Computed values

compound  symmetry  method  remark  magnetic moment [μB/formula unit]
WRu  Pm-3m  GGA-PBEsol  doubtful; another spin order may be lower  0.70
NaCdAs  Pnma  GGA-PBE  -  0.00
Cr2GeC MAX phase  -  AM05  -  0.00
CuS2  Pnma  r²SCAN  -  0.00
MnCr4Al  F-43m  LDA  another spin order may be lower  1.32
Ti2NTe2  I4/mmm  r²SCAN+D4  the magnetic order is undecided  0.77
CsCl-type MnPd  -  MS1  not the ground state  4.59
GdAg2Si2  I4/mmm  PBEsol+U  -  0.00